| formula | symmetry | system | theory | remark | γ_surf [J m-2] |
|---|---|---|---|---|---|
| Ti4WGe3 | I4/mcm | (101) surface, 9.0 Å film | r²SCAN+SOC | doubtful: it includes the strain energy of another functional's geometry | 2.00 |
| lanthanum oxybromide (LaOBr) | No. 129 | (100) face, 12.3 Å film | DFT-r2SCAN | - | 0.73 |
| intermetallic Fe3Pt4Cu(113) surface | No. 123 | - | DFT-r2SCAN | - | 2.02 |
| intermetallic TaVMo4(131) surface | No. 65 | - | DFT-r2SCAN | - | 3.01 |
| molybdenum iron boride (Mo2FeB2) | No. 127 | (100) face, top layer a half layer of Fe, then B | DFT-r2SCAN | - | 3.30 |
| neptunium(IV) oxide (NpO2) | No. 225 | (311) face, 8.0 Å film | DFT-r2SCAN | doubtful: the cell isn't fully relaxed | 1.71 |
| MnIn2I4 (manganese indium iodide) | No. 121 | (001) face | r²SCAN+U+rVV10 | - | 0.16 |
| LaOS(311) surface | No. 64 | - | DFT-r2SCAN | - | 0.69 |
| intermetallic Zr4Ti4Re(10-10) surface | No. 146 | - | DFT-r2SCAN | - | 1.92 |
| intermetallic PdAu3(110) surface | No. 139 | - | r²SCAN+rVV10 | - | 1.61 |
| Y2Sr2NaAsS4(201) surface | No. 12 | - | DFT-r2SCAN | - | 0.61 |
| AcCo2Si2 (actinium cobalt silicide) | No. 14 | (013) face, no spin | DFT-r2SCAN | - | 1.60 |
| NbPS | Immm | (011) surface, ending in S over P | DFT-r2SCAN | - | 0.44 |
| intermetallic Ag4Zn(001) surface | No. 12 | 9.0 Å film | MACE-MPA-0 (machine-learned potential) | - | 0.90 |
| MgInGaF6 | P312 | (2-1-14) surface, ending in MgInGaF6 over MgInGaF6 | DFT-r2SCAN | - | 0.29 |
| intermetallic Ti2Al(010) surface | No. 62 | 9.0 Å film | DFT-PBEsol | - | 2.09 |
| magnesium hydroxide chloride (Mg(OH)Cl) | No. 186 | (10-11) face | r²SCAN+rVV10 | - | 0.55 |
| CaSc2O (calcium scandium oxide) | No. 166 | (10-14) face | DFT-r2SCAN | - | 0.68 |
| Ti3C2O(010) surface | No. 12 | 13.6 Å film | DFT-r2SCAN | - | 2.61 |
| Bi3B4Br5 | P1 | (01-1) surface | r²SCAN+rVV10 | - | 0.19 |
| intermetallic Mg2Rh3Zn(131) surface | No. 65 | - | DFT-r2SCAN | - | 1.75 |
| intermetallic ReAl6(110) surface | No. 63 | top layer Al, then 2 Al | DFT-r2SCAN | - | 1.39 |
| KBiO2 (potassium bismuth oxide) | No. 15 | (100) face, 15.9 Å film | TPSS | doubtful: it includes the strain energy of another functional's geometry | 0.41 |
| SrLaMgTaO6 | P21 | (111) surface | DFT-r2SCAN | - | 1.38 |
| Be2PbGeP4 | I-4 | (116) surface | DFT-r2SCAN | may be polar | 0.87 |
| Cu2MgSnTe4 | I-4 | (112) surface | r²SCAN+rVV10 | may be polar | 0.49 |
| VPt | P4/mmm | (101) surface, ending in VPt over VPt | DFT-r2SCAN | - | 2.26 |
| intermetallic Ti6NbRh5(123) surface | No. 71 | - | DFT-r2SCAN | - | 2.07 |
| LaRhGeO | P4/nmm | (100) surface, 4.1 Å film | WC | doubtful: it includes the strain energy of another functional's geometry | 1.27 |
| intermetallic Pt5Cu4(100) surface | No. 139 | 8.1 Å film | DFT-PBEsol | - | 2.00 |
| intermetallic Ti5Sn3(0001) surface | No. 193 | - | r²SCAN+rVV10 | - | 1.73 |
| Sr3Al2P4 | C2/c | (101) surface | DFT-r2SCAN | - | 0.57 |